Calculated properties

Task: estimate the DFT-PBEsol result for tetragonal TiIrNiZn (I-4m2).
Answer: volume of the conventional unit cell 104.8 Å³, number of formula units Z 2 and volume per atom 13.10 Å³

Task: estimate the PET-OMat-S+D3(BJ) (machine-learned potential) result for orthorhombic MnSe (Pmc2_1) (remark: doubtful).
Answer: unit cell volume 99.73 Å³ and number of formula units Z 2

Q: What does r2SCAN+D3(BJ) give for trigonal NbZr3Se5Te3 (P3m1)?
A: The unit cell volume is 321.5 Å³ and the number of formula units Z is 1.

Q: What does MACE-MPA-0 (machine-learned potential) give for Co4NiSi10 (R-3m)?
A: The volume of the conventional unit cell (hexagonal axes, Z = 3) is 586.6 Å³.

Task: estimate the r2SCAN+rVV10 result for LaAcAs2 (R-3m).
Answer: unit cell volume (hexagonal axes, Z = 3) 374.4 Å³

Task: estimate the DFT-PBEsol result for Cs2NaInH6 (Fm-3m).
Answer: unit cell volume 665.6 Å³ and number of atoms in the cell 40

Task: estimate the MACE-MPA-0 (machine-learned potential) result for tetragonal BaO (P4_2/mnm).
Answer: unit cell volume 228.0 Å³, number of atoms in the cell 8 and volume per atom 28.50 Å³

Q: What does DFT-PBE give for orthorhombic DyMn8As2P3 (Pmmn)?
A: The cell volume (Z = 2) is 378.6 Å³.

Q: What does MACE-MPA-0 (machine-learned potential) give for cubic ZrRhNiZn (F-43m)?
A: The unit-cell volume is 242.2 Å³ and the number of formula units Z is 4.

Task: estimate the r2SCAN+rVV10 result for triclinic CsYCuBr6 (P1).
Answer: unit cell volume (9 atoms) 296.4 Å³ and volume per atom 32.93 Å³

Q: What does DFT (r2SCAN) give for GdNb3Mo2H4 (P4/mmm)?
A: The unit cell volume is 248.8 Å³ and the number of formula units Z is 2.

Task: estimate the PET-OMAD-S (machine-learned potential) result for monoclinic SrPdIn4 (P2_1/m).
Answer: volume of the unit cell (Z = 2) 288.0 Å³

Task: estimate the PET-MAD-S 1.6 (machine-learned potential) result for cubic Cs2GeF6 (Fm-3m).
Answer: unit cell volume (Z = 4) 723.3 Å³ and volume per atom 20.09 Å³

Q: What does EAM (force field) give for orthorhombic Co4Pd3Ni (Amm2)?
A: The unit-cell volume (16 atoms) is 203.5 Å³.

Q: What does hybrid DFT (HSE06) give for La4YTi4N10 (I4/mmm)?
A: The volume of the unit cell (Z = 2) is 532.0 Å³.

Q: What does PET-OMat-S (machine-learned potential) give for ZrTiSi (I4/mmm)?
A: The unit cell volume is 211.5 Å³ and the number of atoms in the cell is 12.

Task: estimate the hybrid DFT (HSE06) result for cubic Pt7Ag (Fm-3m).
Answer: cell volume (Z = 4) 489.3 Å³

Q: What does PET-MAD-S 1.6 (machine-learned potential) give for hexagonal Sr2AuCuAs2 (P-6m2)?
A: The unit cell volume is 141.7 Å³, the number of atoms in the cell is 6 and the volume per atom is 23.62 Å³.

Q: What does DFT (r2SCAN) give for tetragonal Fe4Zn5 (I4/mmm)?
A: The volume of the conventional unit cell is 230.8 Å³ and the number of atoms in the cell is 18.

Task: estimate the DFT-PBEsol result for trigonal SrMgNi2Si2 (P-3m1).
Answer: conventional cell volume 103.0 Å³ and number of formula units Z 1

Task: estimate the DFT (r2SCAN) result for CaMg5N4 (R3m).
Answer: volume of the unit cell (hexagonal axes, 30 atoms) 387.9 Å³

Task: estimate the DFT (r2SCAN) result for Pd5Cu4Ag (P4/mmm).
Answer: unit-cell volume (Z = 1) 138.1 Å³ and volume per atom 13.81 Å³

Q: What does r2SCAN+rVV10 give for trigonal Cr3Se4 (P-3m1)?
A: The volume of the unit cell (7 atoms) is 138.7 Å³ and the volume per atom is 19.81 Å³.

Task: estimate the DFT-PBEsol result for TiPd2Ag4 (C2/m).
Answer: cell volume V (Z = 2) 220.6 Å³